Simulation summary

PbAl2O4 (Ama2)
functional: r2SCAN0
conventional cell volume (28 atoms): 392.0 Å³